DFT results

RbBrO3 (No. 160) | r2SCAN shifted to the HSE06 gap | refractive index at 589 nm (across c): 1.84 | refractive index at 589 nm (along c): 1.61